{"formula": "monoclinic C6H11NO2", "sg": "P2_1/c", "xc": "r²SCAN+rVV10", "field gradient Vzz (N) [×10²¹ V/m²]": -6.56, "field gradient's asymmetry (N)": 0.26, "quadrupole coupling size (N) [MHz]": 3.24, "highest NQR line (N) [MHz]": 2.64}
{"formula": "orthorhombic TiZn4", "sg": "Imma", "xc": "r²SCAN", "field gradient Vzz (Ti) [×10²¹ V/m²]": -2.78, "field gradient's asymmetry (Ti)": 0.03, "quadrupole coupling size (Ti) [MHz]": 16.6, "highest NQR line (Ti) [MHz]": 3.56}